Calculated properties

Compound	Space group	Method	Result
Ba$_2$Sr$_3$Ca	C2/c	r2SCAN meta-GGA	cohesive energy 1.90 eV/atom; density 2.74 g/cm³
Rb$_3$Ag$_2$F$_9$	P$\bar{3}$m1	r2SCAN meta-GGA	cohesive energy 3.17 eV/atom; density 4.44 g/cm³
SbTe	Imm2	r2SCAN+rVV10	cohesive energy 2.69 eV/atom; states at Fermi level 0.04 per eV per atom; density 6.15 g/cm³
Sr$_2$Sn	Fm$\bar{3}$m	AFQMC	cohesive energy 2.942 eV/atom
Na1 Pu1 S4 Si1	No. 2	r2SCAN meta-GGA	cohesive energy 4.44 eV/atom; density 4.26 g/cm³; formation energy with spin-orbit coupling -1.451 eV/atom